Calculated properties

| Formula | Space group | Method | Result |
|---|---|---|---|
| Ge1 In4 S4 | No. 205 | r²SCAN | volume of the conventional unit cell 1863 Å³; number of atoms in the cell 72; volume per atom 25.87 Å³ |
| Te | Pm-3m | SCAN | volume of the conventional unit cell 31.44 Å³; number of atoms in the cell 1 |
| Al2 Ga1 Pt9 | No. 164 | HSE06 | volume of the conventional unit cell 176.0 Å³; number of atoms in the cell 12 |
| bismuth (Bi) | No. 225 | PET-OMat-S (machine-learned potential) | volume of the conventional unit cell 124.7 Å³; number of atoms in the cell 4; volume per atom 31.18 Å³ |
| double half-Heusler Ti2FeNiSb2 | I-42d | r²SCAN | volume of the conventional unit cell (24 atoms) 406.6 Å³ |
| Sr3Sm2Zr4F28 | I-42m | PBE0 | volume of the conventional unit cell (Z = 2) 1106 Å³ |
| F36 Pt1 Y11 | No. 1 | r²SCAN | volume of the conventional unit cell (48 atoms) 554.9 Å³; volume per atom 11.56 Å³ |
| C4 Ta1 V1 W2 | No. 166 | r2SCAN+SOC | volume of the conventional unit cell (hexagonal axes, 24 atoms) 245.1 Å³ |